Simulation summary

r2SCAN+rVV10 predicts that Sn2P2S6 [R-3] has a unit cell volume (hexagonal axes) of 721.8 Å³ and a number of formula units Z of 3.
r2SCAN gives Fe7Co3Al10 [P2/m] a unit cell volume (Z = 1) of 243.8 Å³.
r2SCAN predicts that Li3Tl5Sb [P63/mcm] has a unit cell volume of 456.8 Å³ and a number of atoms in the cell of 18.
r2SCAN predicts that Sc6Pd6CuAl16 [Fm-3m, cubic] has a unit cell volume of 1901 Å³ and a number of formula units Z of 4.
r2SCAN gives ZrCoNiSi2 [P4/nmm, tetragonal] a unit cell volume (Z = 2) of 134.2 Å³.
PET-OMat-S+D3(BJ) (machine-learned potential) predicts that trilithium arsenide (Li3As) [Fm-3m, cubic] has a unit cell volume of 208.8 Å³ and a number of formula units Z of 4.
GFN1-xTB (tight binding) predicts that SnSi3 [P3m1, trigonal] has a unit cell volume of 96.51 Å³ and a number of atoms in the cell of 4.
r2SCAN predicts that NaMoIn2F6 [P4/mmm, tetragonal] has a unit cell volume of 158.7 Å³, a number of atoms in the cell of 10 and a volume per atom of 15.87 Å³.
r2SCAN+rVV10 gives Ac4N3 [R-3m, rhombohedral] a unit cell volume (hexagonal axes) of 516.8 Å³ and a number of formula units Z of 3.
PET-MAD-S 1.6 (machine-learned potential) gives Be2Ge2P3As [C2, monoclinic] a unit cell volume of 290.1 Å³, a number of atoms in the cell of 16 and a volume per atom of 18.13 Å³.
PBEsol predicts that ZrPtSi [Pnma, orthorhombic] has a unit cell volume (Z = 4) of 192.7 Å³.
r2SCAN predicts that YNb2Ru3 [P4/mmm, tetragonal] has a unit cell volume of 103.6 Å³, a number of atoms in the cell of 6 and a volume per atom of 17.27 Å³.
LAK predicts that B2 ScRh has a unit cell volume (Z = 1) of 34.48 Å³.
PBEsol gives 4H-Ge [P63/mmc] a unit cell volume (8 atoms) of 182.6 Å³.
rev-vdW-DF2 predicts that 1T-zirconium(IV) telluride has a unit cell volume (3 atoms) of 89.37 Å³ and a volume per atom of 29.79 Å³.
r2SCAN predicts that Ba2Pt6BSb [R-3m] has a unit cell volume (hexagonal axes, 30 atoms) of 614.1 Å³.
HSE06 gives Zn2Si2PSb2As [P1] a unit cell volume of 189.9 Å³, a number of formula units Z of 1 and a volume per atom of 23.74 Å³.
MACE-MPA-0+D3(BJ) (machine-learned potential) predicts that Na4TeSeO6 [P3] has a unit cell volume (12 atoms) of 174.9 Å³.
PBE+D3 gives In2AlP3 [P3m1, trigonal] a unit cell volume of 292.5 Å³ and a number of formula units Z of 2.
MACE-MPA-0 (machine-learned potential) gives AlBP2 [P-4m2] a unit cell volume of 63.06 Å³ and a number of formula units Z of 1.
vdW-DF2 gives Rb2LiIrI4Br2 [C2/m, monoclinic] a unit cell volume (20 atoms) of 750.4 Å³.
PBEsol+D3 gives wurtzite magnesium telluride a unit cell volume of 131.9 Å³, a number of formula units Z of 2 and a volume per atom of 32.97 Å³.
PBEsol predicts that TiNiZn4Cd2 [P4/mmm, tetragonal] has a unit cell volume (8 atoms) of 120.8 Å³.
HSE06 predicts that Ti2Ga [P63/mmc] has a unit cell volume (Z = 2) of 97.26 Å³.